Within r²SCAN + spin-orbit coupling, lithium strontium germanide (LiSr2Ge3) (Fmmm, orthorhombic) (remark: The undoped crystal's own electrons and holes change the coefficient by 10 μV/K or more up to 10²⁰ per cm³ at 300 K, up to 10²¹ at 600 K and up to 10²¹ at 900 K, and the second set's often at heavier doping and lower temperature too. Those values, of which some even have their sign reversed, hang on the overlap, and on giving electrons and holes the same relaxation time. r2SCAN can close a real gap. HSE06 gives these bands no gap) is found to have a undoped conductivity over relaxation time (a, 300 K) of 56 ×10¹⁸ per Ω m s, a undoped conductivity over relaxation time (a, 600 K) of 60 ×10¹⁸ per Ω m s, a undoped conductivity over relaxation time (a, 900 K) of 65 ×10¹⁸ per Ω m s, a undoped conductivity over relaxation time (b, 300 K) of 28 ×10¹⁸ per Ω m s, a undoped conductivity over relaxation time (b, 600 K) of 30 ×10¹⁸ per Ω m s and a undoped conductivity over relaxation time (b, 900 K) of 33 ×10¹⁸ per Ω m s.
Within r²SCAN + spin-orbit coupling, barium yttrium gallium telluride (Ba2YGaTe5) (Cmc21, orthorhombic) (remark: The undoped crystal's own electrons and holes change the coefficient by 10 μV/K or more up to 10¹⁸ per cm³ at 600 K and up to 10¹⁹ at 900 K, and the second set's often at heavier doping and lower temperature too. Those values, of which some even have their sign reversed, hang on the gap, and on giving electrons and holes the same relaxation time. r2SCAN usually makes a gap too narrow. HSE06 gives these bands a gap of 0.82 eV) is found to have a undoped conductivity over relaxation time (300 K) of 7.6e-05 ×10¹⁸ per Ω m s, a undoped conductivity over relaxation time (600 K) of 0.027 ×10¹⁸ per Ω m s and a undoped conductivity over relaxation time (900 K) of 0.25 ×10¹⁸ per Ω m s.
barium tungsten sulfide (Ba2WS5) (I4mm, tetragonal) was studied in HSE06 + spin-orbit coupling, where its undoped conductivity over relaxation time (a, 600 K) equals 5.6e-05 ×10¹⁸ per Ω m s, its undoped conductivity over relaxation time (a, 900 K) equals 0.0050 ×10¹⁸ per Ω m s, its undoped conductivity over relaxation time (c, 600 K) equals 1.1e-05 ×10¹⁸ per Ω m s and its undoped conductivity over relaxation time (c, 900 K) equals 0.00097 ×10¹⁸ per Ω m s.
Within r²SCAN + spin-orbit coupling, YInSeS (P-6m2, hexagonal) (remark: The undoped crystal's own electrons and holes change the coefficient by 10 μV/K or more up to 10¹⁸ per cm³ at 900 K, and the second set's often at heavier doping and lower temperature too. Those values hang on the gap, and on giving electrons and holes the same relaxation time. r2SCAN usually makes a gap too narrow. HSE06 gives these bands a gap of 1.16 eV) is found to have a undoped conductivity over relaxation time (a, 600 K) of 0.00042 ×10¹⁸ per Ω m s, a undoped conductivity over relaxation time (a, 900 K) of 0.017 ×10¹⁸ per Ω m s, a undoped conductivity over relaxation time (c, 600 K) of 0.00081 ×10¹⁸ per Ω m s and a undoped conductivity over relaxation time (c, 900 K) of 0.030 ×10¹⁸ per Ω m s.